Calculated properties

At the r²SCAN+SOC level, holes in Zn2TeSe (No. 8) shows a Seebeck coefficient at 300 K and a carrier concentration of 1e+18 cm⁻³ of 402 μV K⁻¹, a Seebeck coefficient at 300 K and a carrier concentration of 1e+19 cm⁻³ of 220 μV K⁻¹, a Seebeck coefficient at 300 K and a carrier concentration of 1e+20 cm⁻³ of 99 μV K⁻¹ and a Seebeck coefficient at 300 K and a carrier concentration of 1e+21 cm⁻³ of 38 μV K⁻¹.
According to r²SCAN+rVV10, PbH4Se (Cmcm) has a d_NN(H–H) of 0.75 angstrom and a Pb–Se nearest-neighbor distance of 2.81 angstrom.
According to r2SCAN meta-GGA, amorphous In33Sn28Al24Mg15 oxide (remark: a learned potential made the glass) has a static relative permittivity of 12.961.
At the r2SCAN meta-GGA level, Ag2HgF8 (P4/mcc) shows a net magnetic moment μ of 0.00 μB/atom.
According to HSE06+SOC, electrons in Cu2HgSiTe3Se (No. 8) has a maximum S²σ/τ at 300 K of 2.8 ×10¹⁰ W/(m K² s), a maximum S²σ/τ at 600 K of 10 ×10¹⁰ W/(m K² s) and a maximum S²σ/τ at 900 K of 22 ×10¹⁰ W/(m K² s).
According to r2SCAN meta-GGA, Mn4PAs3 (No. 6) (remark: doubtful) has a V/N of 16.7 Å3/atom.
At the r2SCAN meta-GGA level, Ca2CoB10 (No. 55) shows a V/N of 10.0 Å3/atom.
According to r²SCAN+U, Mg14NiFeO16 (No. 47) has an elastic constant C44 of 139 GPa, an elastic constant C55 of 139 GPa and an elastic constant C66 of 141 GPa.
At the r2SCAN meta-GGA level, the TaRuPd2 (001) surface (No. 123) (terminated by half a plane of Pd over TaRu) shows a work function of 4.17 eV.
At the HSE06 hybrid DFT level, Rb2LaBiTe4 (No. 10) (on the lattice of Cs2LaBiTe4) shows a computed bandgap energy of 2.01 eV.
According to MVS, a sheet of VPt2SSe5 (No. 8) (2 layers) (remark: doubtful) has a surface ionization potential (IP) of 5.68 eV.
According to DFT (PBEsol), the MoCoNi (11-20) surface (No. 156) (3.9 Å film) has a net magnetic moment μ of 0.45 μB/atom.
At the r2SCAN meta-GGA level, Ru2AlP (No. 123) shows a Ru 4d partial density of states at the Fermi level per eV per Ru atom of 0.18, an Al 3p partial density of states at the Fermi level per eV per Al atom of 0.063 and a P 3p partial density of states at the Fermi level per eV per P atom of 0.065.
At the r2SCAN meta-GGA level, Cu2Cr3HfSe8 (No. 166) shows a computed E_g (with SOC) of 0.00 eV.
According to r2SCAN meta-GGA, Gd4Zr3O12 (No. 2) has a √⟨u²⟩ per Cartesian component for Gd at 0 K of 0.030 angstrom, a √⟨u²⟩ per Cartesian component for Zr at 0 K of 0.033 angstrom and a √⟨u²⟩ per Cartesian component for O at 0 K of 0.055 angstrom.
According to r2SCAN meta-GGA, Sr4CaFe2O6S2 (No. 115) has a max. atomic-sphere spin moment m_s of 3.62 Bohr magnetons and an energy of the lowest competing magnetic order relative to the lowest altermagnetic order of -245 meV per magnetic atom.
At the HLE16 level, AgZn2AlO4 (No. 121) shows a mean clamped-ion dielectric constant of 3.146, a n_avg (long-wavelength limit, mean over directions) of 1.774 and a signed birefringence (n_ε − n_ω) of -0.026.
According to r2SCAN meta-GGA, LuPdIn (No. 189) has a mean Bader charge on lutetium atoms of 1.63 e, a mean Bader charge on palladium atoms of -1.40 e and a mean Bader charge on indium atoms of -0.22 e.
At the r²SCAN+D3 level, diopside (calcium magnesium metasilicate) (No. 15) shows an isotropic shear modulus of 76.5 GPa, an isotropic Young's modulus of 189 GPa, an orientation-averaged Poisson's ratio of 0.239, an elastic constant C11 of 225 GPa, an elastic constant C12 of 79.8 GPa and an elastic constant C13 of 62.8 GPa. Measurements on CaMgSi2O6 (C2/c) find a shear modulus of 67 GPa (Ca-pyroxene), a Young's modulus of 165 GPa (diopside, polycrystal, quasi-isotropic average) and a Poisson's ratio of 0.26 (diopside, polycrystal, quasi-isotropic average).
According to r2SCAN meta-GGA, Zr4CuGa3 (No. 25) has a n(Zr 4d) per atom summed over filled states of 3.0, an occupied Zr 4d band center relative to the Fermi level of -1.48 eV, a n(Cu 3d) per atom summed over filled states of 9.6, an occupied Cu 3d band center relative to the Fermi level of -3.39 eV, a n(Ga 4s) per atom summed over filled states of 1.1 and an occupied Ga 4s band center relative to the Fermi level of -6.57 eV.
At the r2SCAN meta-GGA level, SrCO3 (P21/m) shows a Froehlich coupling parameter of the electron polaron of 5.25, a binding energy of the electron polaron of 276 meV, an α_h of 6.84 and an effective LO phonon energy ħω_LO of 49 meV.
According to r2SCAN meta-GGA, Mo6Fe3NiN2 (No. 4) has a formation enthalpy of -0.17 eV/atom.
According to r2SCAN meta-GGA, the (211) surface of B2 PdAl (Pm-3m) has a γ_surf of 1.54 J m-2.
At the DD-RSH-CAM level, a Zn atom occupying a Mo lattice site (Zn_Mo) in zirconium molybdate (No. 164) (16.7% Zn) shows a computed E_LUMO − E_HOMO of 0.000 eV, a total magnetization of the cell of 4 Bohr magnetons and a highest spin moment of any atom of 1.912 Bohr magnetons.
According to rVV10, Hf2Zr2Se7Te (No. 8) (at 6 GPa) has a V/N of 23.6 Å3/atom.
At the HSE06 hybrid DFT level, Al6Si5 (No. 167) shows a formation enthalpy of 0.11 eV/atom.
According to r²SCAN shifted to the HSE06 gap, Na2SnF4 (No. 15) has a direct absorption onset at α = 1 μm⁻¹ of 5.59 eV, a computed absorption threshold measured from the band-gap energy of 0.22 eV, a direct absorption onset at α = 10 μm⁻¹ of 5.70 eV, a direct-transition absorption coefficient α(589 nm) of 0.00 per μm and a photovoltaic efficiency limit of a 0.5 μm film from direct optical transitions of 0.0 %.
At the r2SCAN meta-GGA level, BiSF (No. 194) shows a computed spin-orbit-corrected direct band-gap energy of 1.57 eV.
According to r2SCAN meta-GGA, In6Ga2Bi (C2/m) has a spectral extent of optical hyperbolicity of 0.00 eV and an average imaginary part of the interband relative permittivity (800–2500 nm) of 96.
At the r2SCAN meta-GGA level, Ag2In8Ga (No. 12) shows a N(E_F) of 0.36 per eV per atom.
According to r²SCAN+rVV10, SnN2Te2 (C2/m) has a bare plasma frequency ω_pl of 1.11 eV, a v_F,rms of 2.33 ×10⁵ m/s, a product of resistivity and mean free path of 105 ×10⁻¹⁶ Ω m², a lowest plasma frequency ω_p of 0.13 eV, a maximum Drude plasma frequency of 1.37 eV and a ρλ along the most favorable axis of 68.7 ×10⁻¹⁶ Ω m².
At the PET-MAD-S 1.6 (machine-learned potential) level, Ge3Si3N8 (No. 146) shows a V/N of 10.4 Å3/atom.